Simulation summary

Crystal	Space group	Theory	Volume of the unit cell (Z = 4) [Å³]
cubic RbBH4	F-43m	rev-vdW-DF2	327.1